First-principles data

Q: What does HSE06 hybrid DFT give for Br1 Cs1 O3 (space group No. 160)?
A: The theoretical band gap is 5.63 eV.

Q: What does PBEsol+D3 give for Ag1 Al2 Au1 S4 (space group No. 82)?
A: The theoretical band gap is 1.55 eV.

Task: estimate the HSE06 hybrid DFT result for Ag3 Bi2 K3 (space group No. 166).
Answer: theoretical band gap 1.48 eV

Q: What does r2SCAN meta-GGA give for Al2 In3 N8 Sc3 (space group No. 10)?
A: The theoretical band gap is 2.40 eV.

Task: estimate the HSE06 hybrid DFT result for Cu2CdGeTeS3 (space group Cm).
Answer: theoretical band gap 1.20 eV

Task: estimate the HSE06 hybrid DFT result for Ir1 Rh1 Si2 Sr1 (space group No. 119).
Answer: theoretical band gap 0.00 eV

Q: What does r2SCAN meta-GGA give for Ba1 Mg3 Zn2 (space group No. 12)?
A: The theoretical band gap is 0.00 eV.

Q: What does HSE06 hybrid DFT give for Ni2 Pd1 Pt5 (space group No. 1)?
A: The theoretical band gap is 0.00 eV.